Computed values

Nd3Mn3Fe8B4 (P6/mmm, no. 191) by r²SCAN => density 7.49 g/cm³, energy above competing phases 69 meV/atom, states at Fermi level 0.61 per eV per atom
La2Cr2B3 (Cmm2, no. 35) by r²SCAN => density 5.30 g/cm³, energy above competing phases 166 meV/atom, cohesive energy 4.96 eV/atom, states at Fermi level 0.36 per eV per atom
C2/m NbSb2(10-1) on Pnma TiSi(210), fit 3 by r2SCAN+rVV10 => work of separation 1.36 J/m², shortest distance across 2.62 Å, contact potential 0.364 eV
ordered Hf0.25Zr0.25Ti0.5N (P4/mmm, no. 123), neutral Va_Hf, supercell of 32 atoms by r²SCAN => density of states within about 0.4 eV of the Fermi level 0.345 states/eV per atom
Tl2SrNpBr8 (P2/m) by r2SCAN+rVV10 => magnetisation 0.077 T
YBO2Te (Cmc2_1, no. 36) by r²SCAN (remark: signs depend on the cell's orientation) => ions' part of the Pockels coefficient (r51) -0.48 pm/V, ions' part of the Pockels coefficient (r13) -0.29 pm/V, ions' part of the Pockels coefficient (r33) 0.16 pm/V, ions' part of the Pockels coefficient (r42) -0.05 pm/V, ions' part of the Pockels coefficient (r23) 0.21 pm/V
Na2UO4 (sodium monouranate) (P2/m, no. 10) by r2SCAN+rVV10 => formation energy -2.80 eV per atom; vs lab value: Na2UO4 (α, Pbam): formation enthalpy = -452.5 kcal/mol (298 K)
baddeleyite (zirconium(IV) oxide), Ca_Zr–Ca_Zr complex by PBE0 (remark: the host may rearrange around Ca_Zr–Ca_Zr(-1); the host may rearrange around Ca_Zr(0)) => binding energy (positive if they attract) (Ca_Zr(-1) + Ca_Zr(0) → Ca_Zr–Ca_Zr(-1)) 1.12 eV
EuSc3(BO3)4 (C2/c, no. 15) by r²SCAN => electron mass (at 6° from the normal to the bc plane) 47 m_e
K2Zn(H2P2O7)2·2H2O (P-1, no. 2), electrons by HSE06 with spin–orbit coupling => Seebeck coefficient at 900 K (doping 1e+18 per cm³) -551 μV/K, Seebeck coefficient at 900 K (doping 1e+19 per cm³) -354 μV/K, Seebeck coefficient at 900 K (doping 1e+20 per cm³) -169 μV/K
Y2OSeF2 (R-3m, no. 166) by PBEsol => hole mass (harmonic mean over directions) 0.786 m_e, shear modulus (Hill average) 57.26 GPa, Young's modulus (Hill average) 147.6 GPa, elastic constant C11 200.3 GPa, elastic constant C12 99.87 GPa
Au(111) [Fm-3m] on SrCaSn(001) [Pnma] by r2SCAN+rVV10 => shortest distance across 2.72 Å, interface dipole 2.58 eV
MgSO4·11H2O (P-1, no. 2) by r2SCAN+rVV10 => electron density of states mass 0.55 m_e, effective density of conduction states at 300 K 1e+19 per cm³, distance to the next conduction band 0.29 eV, hole density of states mass 20 m_e, effective density of valence states at 300 K 2.3e+21 per cm³, distance to the next valence band 0.01 eV
L10 CoPt, Si_Co, 1 of 16 replaced by PET-OMat-S (machine-learned potential) => substitution energy -0.95 eV
NaSm3SiS7 (P63), (11-20) surface, ending in half a plane of Na2Si2S2 over 2 S by r²SCAN (remark: 4f levels left out) => theoretical gap at face 1.79 eV
Ba2PdAgAl6 (R-3m, no. 166) by r²SCAN => plasma frequency 3.14 eV, rms Fermi velocity 6.43 ×10⁵ m/s, resistivity times mean free path 33.5 ×10⁻¹⁶ Ω m², lowest plasma frequency 3.03 eV, highest plasma frequency 3.34 eV, resistivity times mean free path along best axis 31.2 ×10⁻¹⁶ Ω m²
Y2CTe (P6_3/mmc, no. 194) by r²SCAN => formation energy -1.09 eV per atom
Sr2CoTaO6 (Fm-3m, no. 225), Va_O by r2SCAN with HSE06 band edges (remark: further charges may be stable) => emission width at 300 K (electron capture at charge +2) 0.54 eV
Y3Zn3Ge (Imm2, no. 44) by r²SCAN => shear modulus 43.9 GPa, Young's modulus 109 GPa, Poisson ratio 0.25, density 5.70 g/cm³, hydrostatic bulk modulus 70.7 GPa, universal anisotropy index 0.40
CsLiBa2TiNb2O10 (P4/nmm, no. 129) by r²SCAN => volume 13.8 Å³ per atom
Ni2SiP (P2_1/c, no. 14) by r²SCAN => mean Bader charge (Ni) -0.10 e, mean Bader charge (Si) 0.50 e, mean Bader charge (P) -0.30 e
Ca3Ta2O8 (C2/c, no. 15) by r²SCAN => mean on site force constant (Ca) 146 N/m, mean on site force constant (Ta) 555 N/m, mean on site force constant (O) 217 N/m
Fe4Rh (I4/m, no. 87) by r²SCAN => volume 12.4 Å³ per atom
WH (tungsten monohydride) (P6_3/mmc, no. 194), biaxially strained by -1.5% in the (0001) plane by LDA => lowest optical phonon at the zone centre (negative if imaginary) 148.3 cm⁻¹